Simulation summary

At the r2SCAN+rVV10 level, NbVTe2 [P2/c] (remark: the magnetic order is undecided) shows a magnetic moment of 0.00 μB/formula unit. According to r2SCAN+rVV10, CuCl2·2H2O [Pmna] has a net moment per formula unit of 0.00 μB. According to r2SCAN+rVV10, ZrSb2 [Pnma] has a magnetic moment of 0.00 μB/formula unit. According to r2SCAN meta-GGA, Li2B4O7 (LTB) [I41cd] has a net magnetic moment of 0.00 μB/formula unit. At the r2SCAN meta-GGA level, Ce2IrGe [P21/m] (remark: another spin order may be lower) shows a total spin moment of 1.10 μB/formula unit. According to r2SCAN meta-GGA, BaS2 (barium disulfide) [C2/c] has a magnetic moment of 0.00 μB/formula unit. According to r2SCAN meta-GGA, infinite-layer NdNiO2 (remark: other calculations of this phase find no net moment) has a total spin moment of 3.99 μB/formula unit. According to r2SCAN meta-GGA, NiPt8Au2 [C2/m] has a total spin moment of 2.46 μB/formula unit. At the DFT (PBEsol) level, L10 CoPt [P4/mmm] shows a net magnetic moment per f.u. of 2.28 μB. According to r2SCAN+rVV10, KSbS2 [Cc] has a magnetic moment of 0.00 μB per formula unit. According to r2SCAN+rVV10, Mn(SCN)2 (manganese thiocyanate) [C2/m] has a total magnetization of 0.00 μB per formula unit. At the r2SCAN meta-GGA level, K3YSi2O7 [P63/mcm] shows a total magnetic moment of 0.00 μB/formula unit. At the DFT (PBE) level, AlCrO3 [R3c] shows a total magnetic moment of 3.0 μB per formula unit. According to r2SCAN meta-GGA, SrRuRhAs2 [I-4m2] has a magnetic moment of 0.00 μB/formula unit. According to rev-vdW-DF2, NbOCl2 (niobium oxydichloride) [C2] has a magnetic moment per formula unit of 0.00 μB. At the r2SCAN meta-GGA level, Na4SiO4 [P-421c] shows a magnetic moment of 0.00 μB per formula unit. According to WC, CrCu3 [Pm-3m] (remark: not the ground state) has a total spin moment per formula unit of 4.08 μB. At the r2SCAN+rVV10 level, RbYO2 [R-3m] shows a total magnetization of 0.00 μB per formula unit. According to PBEsol+U+SOC, Gd2AgZn [P4/mmm] (remark: another spin order may be lower) has a total magnetic moment of 14.84 μB/formula unit. According to r2SCAN meta-GGA, BiAsO3 [P-1] has a magnetic moment per formula unit of 0.00 μB. At the r2SCAN meta-GGA level, Fe6CoPt2Ru [P4mm] (remark: another spin order may be lower) shows a total spin moment of 19.57 μB/formula unit. According to r2SCAN meta-GGA, AuCu3-type YSn3 [Pm-3m] has a total magnetic moment of 0.00 μB/formula unit. According to r2SCAN+U, ZnVCl4 [Pmc21] has a magnetic moment of 0.00 μB per formula unit. At the DFT (PBE) level, TlDy2SCl5 [C2/c] (remark: 4f moments left out) shows a net magnetic moment per f.u. of 0.00 μB. According to r2SCAN+rVV10, SnGe7Te8 [R3m] has a total magnetic moment of 0.00 μB/formula unit. At the r2SCAN+rVV10 level, ThTe2 (thorium ditelluride) [P-62m] shows a magnetic moment of 0.00 μB/formula unit. According to vdW-DF-cx, Cs2La2GeTe2 [R-3m] has a magnetic moment of 0.36 μB/formula unit. According to r2SCAN+U, red bronze KMo3O9 [C2/m] has a total magnetic moment of 0.00 μB/formula unit. According to DFT (PBE), Li3Sr2Al [P63/mmc] has a magnetic moment of 0.00 μB per formula unit. According to r2SCAN+rVV10, SbAs3Te6 [R3m] has a net magnetic moment per f.u. of 0.00 μB. According to HSE06 hybrid DFT, tetragonal thallium indium ditelluride [I4/mcm] has a total spin moment of 0.00 μB/formula unit. According to r2SCAN meta-GGA, Pt2Si (diplatinum silicide) [Pnma] has a total spin moment of 0.00 μB/formula unit.